Calculated properties

PuCuSrS3 (Cmcm)
functional: HSE06
calculated minimum vertical gap between the valence and conduction bands: 1.42 eV